When tetragonal TlAlF₄(001) covered by 4H SiC(112̄0) is calculated with r2SCAN+rVV10, the ideal work of separation is 0.395 J/m^2, the shortest interatomic distance across the interface is 2.78 Å and the dipole-induced potential shift at the interface is 0.828 eV.